DFT results

Compound; Symmetry; System; Functional; Result
SiGe; P63mc; -; PET-MAD-S 1.6 (machine-learned potential); lowest zone-centre optic mode frequency (negative when imaginary) 64.60 cm-1
AlYSi (010) surface; No. 63; top layer Y, then Si; r2SCAN; surface energy per unit area 1.52 J m⁻²